Computed values

According to r2SCAN+U, Ba2LuFeO6 (space group Fm-3m) has a constant-volume heat capacity at 50 K of 39 J/(mol K), a constant-volume heat capacity at 100 K of 98 J/(mol K), a constant-volume heat capacity at 200 K of 172 J/(mol K), a constant-volume heat capacity at 298 K of 206 J/(mol K), a constant-volume heat capacity at 600 K of 237 J/(mol K) and a constant-volume heat capacity at 1000 K of 245 J/(mol K).

According to DFT (r2SCAN), RuNiY2 (space group Fm-3m) has a convex hull distance ΔE_hull of 13 meV/atom, a crystal binding energy relative to isolated atoms of 5.14 eV atom⁻¹, an electronic DOS g(EF) of 0.35 per eV per atom, an unrenormalised electronic heat capacity coefficient of 3.32 mJ/(mol K²) and a ρ_calc of 7.20 g/cm³.

At the r2SCAN+rVV10 level, Zr2Te3 (space group P2_1/m) shows a convex hull distance ΔE_hull of 4 meV/atom, a crystal binding energy relative to isolated atoms of 4.97 eV atom⁻¹, an electronic DOS g(EF) of 0.21 per eV per atom, an unrenormalised electronic heat capacity coefficient of 2.45 mJ/(mol K²), a ρ_calc of 6.56 g/cm³ and a heat of formation with spin-orbit effects included of -1.068 eV atom⁻¹.

At the a learned potential, harmonic, on a structure that the potential relaxed and DFT didn't level, Ta7B4C4 (space group Immm) shows an edge ratio ν_high/ν_low of the lowest-lying vibrational band gap predicted by an ML potential (1 for a gapless spectrum) of 1.89, a zero-point energy from a machine-learned potential of 74.9 meV/atom and a vibrational entropy at 298 K by a learned potential of 280 J/(mol K).

According to r2SCAN+U, WFe2Ba3O9 (space group P6_3mc) has a constant-volume heat capacity at 50 K of 68 J/(mol K), a constant-volume heat capacity at 100 K of 153 J/(mol K), a constant-volume heat capacity at 200 K of 255 J/(mol K), a constant-volume heat capacity at 298 K of 304 J/(mol K), a constant-volume heat capacity at 600 K of 352 J/(mol K) and a constant-volume heat capacity at 1000 K of 366 J/(mol K).

At the DFT (PBEsol) level, L12 SnPd3 (space group Pm-3m) shows an average linear CTE at 300 K of 12.02 ppm/°C, a Grüneisen constant γ at 300 K of 2.553, a Cp(300 K) of 98.76 J/(mol K) and an absolute entropy at 298.15 K of 151.20 J/(mol K). In experiments on it, the linear thermal expansion coefficient is 12.8 10⁻⁶/K (293 K).

At the DFT (r2SCAN) level, Mn5Ti4Zr (space group P4/mmm) shows a convex hull distance ΔE_hull of 25 meV/atom, a crystal binding energy relative to isolated atoms of 4.16 eV atom⁻¹, an electronic DOS g(EF) of 0.90 per eV per atom, an unrenormalised electronic heat capacity coefficient of 21.2 mJ/(mol K²) and a ρ_calc of 6.11 g/cm³.

At the r2SCAN+rVV10 level, La8SnAs5 (space group I-4) shows a convex hull distance ΔE_hull of 36 meV/atom, a crystal binding energy relative to isolated atoms of 5.20 eV atom⁻¹, an electronic DOS g(EF) of 0.82 per eV per atom, an unrenormalised electronic heat capacity coefficient of 26.9 mJ/(mol K²), a ρ_calc of 6.66 g/cm³ and a heat of formation with spin-orbit effects included of -1.442 eV atom⁻¹.